At the r2SCAN+D3(BJ) level, an ultrathin sheet of Sn₂GeSSe₅ (space group Cm) (1L) shows a cleavage energy of 0.30 J/m².
According to PBE+D3(BJ), an ultrathin sheet of monoclinic GaTe (1L) has a cleavage energy of 0.34 J/m².
According to SevenNet-0+D3(BJ) (machine-learned potential), an ultrathin sheet of PbSn₃O₄ (space group Amm2) (1L) (remark: doubtful: it relaxed to a cell whose proportions differ from the given one's by over 8%) has a cleavage energy of 0.47 J/m².
At the PBE+D3(BJ) level, an ultrathin sheet of HfZrS₄ (space group C2/m) (3 monolayers) shows a cleavage energy of 0.42 J/m².
According to PBE+D3(BJ), an ultrathin sheet of ZnTiO₂Cl₂ (space group Pmm2) (1L) has a cleavage energy of 0.24 J/m².
At the PBE+D3(BJ) level, an ultrathin sheet of 3R-WS₂ (space group R3m) (2 monolayers) shows a cleavage energy of 0.58 J/m².
At the LDA level, an ultrathin sheet of SnO (space group Pmn2₁) (1L) shows a cleavage energy of 0.30 J/m².
According to r2SCAN+rVV10, an ultrathin sheet of MoO₃-II (1L) has a cleavage energy of 0.41 J/m².
At the PBE+D3(BJ) level, an ultrathin sheet of Td-WTe₂ (2 monolayers) shows a cleavage energy of 0.59 J/m².
At the PBE+D3(BJ) level, an ultrathin sheet of AsSbSTe₂ (space group R3m) (2 monolayers) shows a cleavage energy of 0.46 J/m².
At the LDA level, an ultrathin sheet of Al₂SeS (space group R3m) (2 monolayers) shows a cleavage energy of 0.15 J/m².
At the rev-vdW-DF2 level, an ultrathin sheet of B₂O₃ (space group R3̄c) (4 monolayers) shows a cleavage energy of 0.28 J/m².